RbLiZrF6 (P-31c) by r2SCAN → theoretical smallest direct gap 7.85 eV
As2Se5 (Fdd2) by HSE06 → theoretical smallest direct gap 2.46 eV
MgCdTe2 (R3m) by GW (G₀W₀@r2SCAN) → theoretical smallest direct gap 2.67 eV, Z_VBM 0.78, renormalisation factor Z at the conduction-band minimum 0.80, theoretical band-gap energy (incl. SOC) 2.41 eV, theoretical direct gap E_g,dir with spin-orbit coupling included 2.41 eV
Ba2HfS4 (I4/mmm) by GW (G₀W₀@r2SCAN) → theoretical smallest direct gap 2.27 eV, Z_VBM 0.75, renormalisation factor Z at the conduction-band minimum 0.79, theoretical band-gap energy (incl. SOC) 2.08 eV, theoretical direct gap E_g,dir with spin-orbit coupling included 2.20 eV